First-principles data

DFT-r2SCAN gives CdAl2SiO6 (C2/c) a formation energy from the elements of -2.78 eV atom⁻¹.

r2SCAN+U gives triclinic MgCo5(P2O7)4 (P-1) a formation energy from the elements of -2.09 eV atom⁻¹.

DFT-HSE06 predicts that cubic Hg4TeSe3 (P-43m) has a formation energy from the elements of -0.29 eV atom⁻¹.

PET-MAD-S 1.6 (machine-learned potential) gives rhombohedral B2CV6 (R-3) a formation energy from the elements of -0.35 eV atom⁻¹.